Computed values

- Ca4TeSe3 (Pm-3m): AM05 volume of the conventional unit cell 216.4 Å³, number of formula units Z 1
- ScTaN2O (#42): MACE-MPA-0 (machine-learned potential) volume of the conventional unit cell 507.4 Å³, number of atoms in the cell 40
- Sc3GaB5Al3N12 (P31m): MACE-MPA-0 (machine-learned potential) volume of the conventional unit cell (24 atoms) 227.8 Å³
- Pb3SiGe4 (#215): PET-OMAD-S (machine-learned potential) volume of the conventional unit cell (Z = 1) 229.2 Å³
- Cu3ZrO4 (#15): DFT-r2SCAN volume of the conventional unit cell (Z = 4) 404.5 Å³, volume per atom 12.64 Å³
- IrRh3Al12 (#44): BEEF-vdW volume of the conventional unit cell (Z = 2) 497.2 Å³
- SrZn6 (#123): DFT-r2SCAN (remark: doubtful) volume of the conventional unit cell (7 atoms) 137.8 Å³, volume per atom 19.69 Å³
- CaFCl (P63/mmc): PET-OMAD-S (machine-learned potential) volume of the conventional unit cell (Z = 2) 106.3 Å³
- La2ScLuO6 (#6): SevenNet-l3i5+D3(BJ) (machine-learned potential) volume of the conventional unit cell (10 atoms) 144.2 Å³
- MoFe4Rh (F-43m): DFT-PBEsol (remark: doubtful) volume of the conventional unit cell (Z = 4) 280.8 Å³, volume per atom 11.70 Å³
- Y2Sc2InN5 (#71): DFT-r2SCAN volume of the conventional unit cell (20 atoms) 260.0 Å³
- SrAl2Si2O8 (#15): DFT-r2SCAN volume of the conventional unit cell (104 atoms) 1408 Å³
- β-PbO: rev-vdW-DF2 volume of the conventional unit cell (Z = 4) 158.9 Å³, volume per atom 19.86 Å³
- LaYPo2 (#123): PET-MAD-S 1.6 (machine-learned potential) volume of the conventional unit cell 135.5 Å³, number of atoms in the cell 4
- Nd2SbO2 (#139): DFT-PBE volume of the conventional unit cell 215.6 Å³, number of formula units Z 2, volume per atom 21.56 Å³
- In2TeSe (#99): MACE-MPA-0 (machine-learned potential) volume of the conventional unit cell 116.4 Å³, number of formula units Z 1, volume per atom 29.10 Å³